Computed values

| compound | symmetry | system | method | threshold energy for strong absorption (10 per micrometer) [eV] | power reflection coefficient at 589 nm [%] | optical constant n at 589 nm | k (589 nm) | optical constant n at 193 nm | k (193 nm) |
|---|---|---|---|---|---|---|---|---|---|
| orthorhombic Al$_{5}$GaSb$_{6}$ | #25 | - | DFT-PBEsol | 1.781 | 43.66 | 4.688 | 0.964 | 0.785 | 2.132 |
| tetragonal BaLi$_{2}$O$_{4}$Si | #121 | (100) in-plane biaxial strain of +2% | evGW@r²SCAN | 8.869 | 5.852 | 1.638 | 0.000 | 1.780 | 0.000 |
| monoclinic As$_{3}$F$_{3}$In$_{2}$Sc$_{2}$ | #5 | - | DFT-HSE06 | 1.847 | 36.29 | 3.827 | 0.853 | 1.348 | 1.528 |
| rhombohedral F$_{6}$NaTa | #166 | - | DFT-PBEsol | 6.485 | 3.799 | 1.484 | 0.000 | 2.134 | 0.072 |
| Zn2Cd2S2SeTe | C2 | - | DFT-PBEsol | 2.527 | 25.53 | 3.023 | 0.230 | 2.022 | 1.922 |
| trigonal HfS$_{4}$Se$_{6}$Sn$_{4}$ | #156 | (0001) in-plane biaxial strain of +2% | r²SCAN+rVV10 | 2.026 | 32.72 | 3.576 | 0.565 | 2.062 | 2.595 |
| monoclinic AsCsF$_{4}$ | #5 | - | DFT-PBEsol | 4.981 | 5.402 | 1.606 | 0.000 | 2.114 | 0.265 |
| rhombohedral CuNbO$_{3}$ | #148 | - | EV93 | 1.337 | 44.92 | 3.039 | 2.399 | 1.895 | 1.094 |
| Ti3Si4C7 | R3m | at 1.5 GPa | DFT-PBEsol | 1.248 | 37.04 | 3.890 | 0.896 | 2.475 | 1.973 |